Ag<sub>6</sub>InGa<sub>8</sub> (R-3) by r²SCAN (remark: metallic, and in good metals electrons carry most of the heat) => B/G 5.73, longitudinal sound velocity v<sub>L</sub> 3.34 km/s, shear sound velocity 1.26 km/s, Debye velocity 1.43 km/s, Debye temp. 161 K, amorphous limit of the lattice thermal conductivity 0.47 W m⁻¹ K⁻¹
LaAgF<sub>4</sub> (P4/mmm) by r²SCAN => B/G 3.11, longitudinal sound velocity v<sub>L</sub> 4.35 km/s, shear sound velocity 2.06 km/s, Debye velocity 2.32 km/s, Debye temp. 275 K, amorphous limit of the lattice thermal conductivity 0.74 W m⁻¹ K⁻¹
Ba<sub>2</sub>TaWO<sub>6</sub> (Fm-3m) by r2SCAN+U => B/G 1.80, longitudinal sound velocity v<sub>L</sub> 5.86 km/s, shear sound velocity 3.31 km/s, Debye velocity 3.68 km/s, Debye temp. 455 K, amorphous limit of the lattice thermal conductivity 1.2 W m⁻¹ K⁻¹
K<sub>3</sub>TiCl<sub>6</sub> (P2<sub>1</sub>/c) by r2SCAN+U+rVV10 => B/G 2.13, longitudinal sound velocity v<sub>L</sub> 3.93 km/s, shear sound velocity 2.11 km/s, Debye velocity 2.36 km/s, Debye temp. 235 K, amorphous limit of the lattice thermal conductivity 0.51 W m⁻¹ K⁻¹
Mg3PdAg (Cmcm) by r²SCAN (remark: metallic, and in good metals electrons carry most of the heat) => B/G 2.33, longitudinal sound velocity v<sub>L</sub> 4.43 km/s, shear sound velocity 2.31 km/s, Debye velocity 2.59 km/s, Debye temp. 295 K, amorphous limit of the lattice thermal conductivity 0.74 W m⁻¹ K⁻¹
La<sub>4</sub>Cu<sub>6</sub>MgS<sub>10</sub> (P-1) by r²SCAN => B/G 2.04, longitudinal sound velocity v<sub>L</sub> 5.01 km/s, shear sound velocity 2.72 km/s, Debye velocity 3.04 km/s, Debye temp. 337 K, amorphous limit of the lattice thermal conductivity 0.81 W m⁻¹ K⁻¹
La4GeP2Se (P2/m) by r2SCAN+rVV10 (remark: metallic, and in good metals electrons carry most of the heat) => B/G 1.70, longitudinal sound velocity v<sub>L</sub> 4.77 km/s, shear sound velocity 2.74 km/s, Debye velocity 3.04 km/s, Debye temp. 296 K, amorphous limit of the lattice thermal conductivity 0.61 W m⁻¹ K⁻¹
Nb3VMo4 (Pmmm) by r²SCAN (remark: metallic, and in good metals electrons carry most of the heat) => B/G 3.04, longitudinal sound velocity v<sub>L</sub> 5.96 km/s, shear sound velocity 2.85 km/s, Debye velocity 3.20 km/s, Debye temp. 378 K, amorphous limit of the lattice thermal conductivity 1.0 W m⁻¹ K⁻¹
PbFe<sub>3</sub>O(PO<sub>4</sub>)<sub>3</sub> (P2<sub>1</sub>/m) by r2SCAN+U => B/G 2.16, longitudinal sound velocity v<sub>L</sub> 5.77 km/s, shear sound velocity 3.09 km/s, Debye velocity 3.45 km/s, Debye temp. 442 K, amorphous limit of the lattice thermal conductivity 1.2 W m⁻¹ K⁻¹
Ti<sub>3</sub>CO<sub>2</sub> (Fddd) by r²SCAN (remark: metallic, and in good metals electrons carry most of the heat) => B/G 1.73, longitudinal sound velocity v<sub>L</sub> 8.82 km/s, shear sound velocity 5.04 km/s, Debye velocity 5.60 km/s, Debye temp. 776 K, amorphous limit of the lattice thermal conductivity 2.3 W m⁻¹ K⁻¹
C<sub>11</sub>H<sub>11</sub>FO<sub>2</sub> (P2<sub>1</sub>) by r2SCAN+rVV10 => B/G 2.29, longitudinal sound velocity v<sub>L</sub> 3.64 km/s, shear sound velocity 1.91 km/s, Debye velocity 2.14 km/s, Debye temp. 313 K, amorphous limit of the lattice thermal conductivity 1.0 W m⁻¹ K⁻¹
Y<sub>2</sub>NiPt<sub>3</sub>Si<sub>4</sub> (P-4m2) by r²SCAN (remark: metallic, and in good metals electrons carry most of the heat) => B/G 2.94, longitudinal sound velocity v<sub>L</sub> 5.04 km/s, shear sound velocity 2.44 km/s, Debye velocity 2.74 km/s, Debye temp. 319 K, amorphous limit of the lattice thermal conductivity 0.85 W m⁻¹ K⁻¹